Calculated properties

SevenNet-0 (machine-learned potential) gives cubic AuPF6 (#225) a cell volume of 589.6 Å³ and a number of atoms in the cell of 32.
HSEsol predicts that orthorhombic CaKICl4 (#74) has a cell volume of 901.9 Å³ and a number of atoms in the cell of 28.